Simulation summary

r2SCAN meta-GGA predicts that AgNp3O12Tl2 (R-3m) has a net magnetic moment of 0.00 μB/formula unit.

r2SCAN meta-GGA predicts that Ba7Cu3Nb4O21 (R3) (remark: the magnetic order is undecided) has a net magnetic moment of 1.00 μB/formula unit.

r2SCAN+rVV10 gives BaBiO2Cl (Cmcm) a net magnetic moment of 0.00 μB/formula unit.

GGA-PBEsol predicts that MoCo3 (Pm-3m) (remark: another spin order may be lower) has a net magnetic moment of 0.51 μB/formula unit.

r2SCAN+rVV10 gives GeNd5S4 (I4/m) (remark: 4f moments left out) a net magnetic moment of 0.00 μB/formula unit.

r2SCAN meta-GGA gives InLuPt2Sc (P4_2/mnm) a net magnetic moment of 0.00 μB/formula unit.

vdW-DF-cx gives PbMgGe2Cl14 (P-31c) a net magnetic moment of 0.00 μB/formula unit.

r2SCAN meta-GGA predicts that IrNiSc (Imma) has a net magnetic moment of 0.00 μB/formula unit.

r2SCAN+rVV10 gives Ba2Ru3ZnP4 (P42/mcm) a net magnetic moment of 0.00 μB/formula unit.

r2SCAN meta-GGA predicts that N3TaZr (R3c) has a net magnetic moment of 0.00 μB/formula unit.

GGA-PBEsol gives Bi2CsSc3Te2 (P3m1) a net magnetic moment of 0.00 μB/formula unit.

r2SCAN meta-GGA gives BNiPd6 (R-3) (remark: the magnetic order is undecided) a net magnetic moment of 1.24 μB/formula unit.

r2SCAN meta-GGA predicts that BaMnS3 (P6_3/mmc) has a net magnetic moment of 0.00 μB/formula unit.

r2SCAN+rVV10 gives Ag3Bi2LiNa2 (P6/mmm) a net magnetic moment of 0.00 μB/formula unit.

r2SCAN meta-GGA predicts that In2SnTi (Pmn2_1) has a net magnetic moment of 0.00 μB/formula unit.

GGA-PBEsol gives H6Th2Y (P-3m1) a net magnetic moment of 0.00 μB/formula unit.

r2SCAN meta-GGA predicts that Li4Ca3Si2N6 (C2/m) has a net magnetic moment of 0.00 μB/formula unit.

r2SCAN meta-GGA gives Al3IrSiW (Amm2) a net magnetic moment of 0.00 μB/formula unit.

r2SCAN meta-GGA gives Co4La3Ni11 (Cmmm) a net magnetic moment of 10.43 μB/formula unit.

r2SCAN meta-GGA predicts that GaGd3MnS7 (P6_3) has a net magnetic moment of 0.00 μB/formula unit.

r2SCAN+U gives CoFeO4Rb2 (Pc) a net magnetic moment of 1.00 μB/formula unit.

r2SCAN meta-GGA predicts that GaInSc4Zn2 (R-3m) has a net magnetic moment of 0.00 μB/formula unit.

r2SCAN meta-GGA gives AlHgInS4 (I-4) a net magnetic moment of 0.00 μB/formula unit.

r2SCAN meta-GGA gives B2Fe5MnMo2 (P4/mbm) a net magnetic moment of 0.00 μB/formula unit.